Computed values

| compound | symmetry | theory | remark | result |
|---|---|---|---|---|
| Gd1 O1 Sn1 | P4/nmm | HSE06 | - | unit-cell volume (6 atoms) 125.7 Å³ |
| Li1 O6 Zr3 | Cm | MACE-MPA-0 (machine-learned potential) | - | unit-cell volume (Z = 2) 258.0 Å³ |
| Cu3 Te2 | P2$_{1}$/m | r²SCAN | - | unit-cell volume 198.5 Å³; number of atoms in the cell 10; volume per atom 19.85 Å³ |
| Fe1 O6 Pb2 Ta1 | P4/mmm | mBEEF | not the ground state | conventional cell volume (10 atoms) 129.0 Å³ |
| KCuO | I4/mmm | PBEsol | - | unit cell volume (Z = 8) 459.1 Å³ |
| Mg2 O1 Sc6 | Fm-3m | r2SCAN+D3(BJ)-ATM | - | volume of the unit cell 741.7 Å³; number of atoms in the cell 36 |
| Ga4 In1 P5 | Imm2 | HSEsol | - | unit cell volume 417.1 Å³; number of formula units Z 2 |
| Al1 As1 O4 | I-4 | PBE | - | volume of the conventional unit cell (12 atoms) 199.2 Å³ |
| CuCo3Ru4O12 | Im-3 | r²SCAN | - | unit cell volume (40 atoms) 402.0 Å³ |
| As4 Be1 Ge2 Mg1 | I-4 | HSE12s | - | unit-cell volume (16 atoms) 353.5 Å³ |
| ordered Hf$_{0.5}$Ti$_{0.5}$Ir$_{3}$ | Fm-3m | MS-PBEl | - | cell volume V (32 atoms) 466.2 Å³ |
| Co3 Mo3 Ta2 | Amm2 | PET-OMAD-S (machine-learned potential) | - | unit-cell volume (Z = 2) 224.6 Å³ |